{"compound": "Ba2GaSi3", "space_group": "Fmmm, #69", "system": "neutral v(Ga) defect, 24-atom simulation cell", "method": "DFT (PBEsol)", "electronic density of states near the Fermi level (within about 0.4 eV) [states/eV per atom]": 0.457}
{"compound": "YPdPtAg", "space_group": "Pmmm", "method": "r2SCAN meta-GGA", "mean interband ε″ (800–2500 nm)": 31}
{"compound": "Ga4LaMn", "space_group": "Cmcm, #63", "method": "r2SCAN meta-GGA", "Bader partial charge averaged over La sites [e]": 1.38, "Bader partial charge averaged over Mn sites [e]": 0.21, "Bader partial charge averaged over Ga sites [e]": -0.40}
{"compound": "CsErTe3Zn", "space_group": "Cmcm, #63", "method": "r2SCAN+rVV10", "phonon cut-off frequency ν_max [cm-1]": 199, "maximum longitudinal phonon frequency at the Gamma point [cm-1]": 199, "average phonon wavenumber [cm-1]": 96, "Debye temperature from the mean phonon frequency [K]": 185, "largest phonon band gap [cm-1]": 0, "ZPE [meV per atom]": 17.9}
{"compound": "D024 Pd3Ti", "system": "at 600 kelvin", "method": "r2SCAN meta-GGA", "median heat-carrier MFP [nm]": 5.7, "median speed of heat-carrying phonons [km/s]": 2.4, "median relaxation time of heat-carrying phonons [ps]": 2.2}
{"compound": "MgSeSnTe", "space_group": "P6_3mc, #186", "method": "rVV10", "CBM effective mass [m_e]": 0.33}
{"compound": "V12PtSi3", "space_group": "Pmmm", "method": "r2SCAN meta-GGA", "stiffness matrix element C44 [GPa]": 98.3, "stiffness matrix element C55 [GPa]": 107, "stiffness matrix element C66 [GPa]": 97.4}
{"compound": "H2NNa", "space_group": "P-42_1m, #113", "system": "(001)-plane biaxial strain: -1.5%, cell clamped out of plane", "method": "rVV10", "lowest ω_opt(Γ) (< 0 if imaginary) [cm-1]": 143.0}
{"compound": "As2Ba2OZn2", "space_group": "P6_3/mmc, #194", "method": "r2SCAN shifted to the HSE06 gap", "refractive index at 589 nm (E ⊥ c)": 3.83, "c-axis refractive index at 589 nm": 2.88}
{"compound": "a-LaO0.91N0.39 gate dielectric on 4H-SiC", "method": "r2SCAN with hybrid band edges", "remark": "a learned potential made the glass; this method failed a lab check: barrier for electrons", "CBO (LaO0.91N0.39 relative to 4H-SiC) [eV]": -0.425}
{"compound": "LiBiO2", "space_group": "Ibam", "system": "electrons", "method": "HSE06+SOC", "S at carrier concentration 1e+18 cm⁻³ and T = 900 K [uV/K]": -674, "S at carrier concentration 1e+19 cm⁻³ and T = 900 K [uV/K]": -476, "S at carrier concentration 1e+20 cm⁻³ and T = 900 K [uV/K]": -279, "S at carrier concentration 1e+21 cm⁻³ and T = 900 K [uV/K]": -94}
{"compound": "BiI5Sr4", "space_group": "C2/m, #12", "system": "Te(I) defect, 4i position, fractional coordinates 0.33, 0, 0.15", "method": "r2SCAN+rVV10 with HSE06 band edges", "remark": "further charges may be stable", "luminescence band width at 300 K for capture of an electron by the defect with charge 0 [eV]": 0.30}